Computed values

r2SCAN gives orthorhombic Mg2SiO4 (Cmc2_1) a conventional cell volume of 242.8 Å³, a number of atoms in the cell of 28 and a volume per atom of 8.670 Å³.